First-principles data

At the r²SCAN level, silver metaborate in I4̄2d shows a mean electron mass of 0.49 electron masses. According to r²SCAN, Cs₂PdF₅ in P4/mmm has a mean electron mass of 0.77 electron masses. At the r²SCAN level, MgAgSb in I-4c2 shows a mean electron mass of 0.40 electron masses. At the r²SCAN level, Ca2Ge7O16 in P-4b2 shows a mean electron mass of 0.39 electron masses.